{"formula": "Bi2Pd2Ba", "sg": "No. 129", "xc": "r2SCAN+rVV10", "unit cell volume (Z = 2) [Å³]": 260.6, "volume per atom [Å³]": 26.06}
{"formula": "zirconium pentatelluride", "sg": "No. 63", "xc": "r2SCAN+rVV10", "unit-cell volume (24 atoms) [Å³]": 813.6, "volume per atom [Å³]": 33.90}